Computed values

crystal  symmetry  system  theory  remark  mean electron effective mass [m_e]
VTi₂Na₃O₆  P1̄, #2  -  r²SCAN+U  -  22.00
KSeBr₃  P2₁/m, #11  -  r²SCAN+rVV10  -  4.50
Ca₅TeSe₄  Immm, #71  -  r2SCAN  doubtful  0.40
Na₃TeF  Pm3̄m, #221  (001)-plane biaxial strain: +1%  HSE06  -  0.25
InAg₄Y₃S₈  C2/m, #12  -  PBEsol  -  0.30
VOF  P21/c  -  r²SCAN+U  -  9.10
BiNbO4  I41/a  -  r2SCAN  -  1.20
Rb₂ThB₂O₆  R3̄m, #166  -  r2SCAN  -  0.50
Zr3GeO8  I-42m  -  r2SCAN  -  1.50
W₂PbSrO₈  I4̄, #82  at the lattice parameters of BaSrW₂O₈  GAM  -  1.29
MgCaZn3Te5  Imm2  -  HSE06  -  0.16
AuAlS2  R3m  -  TASK  doubtful  0.22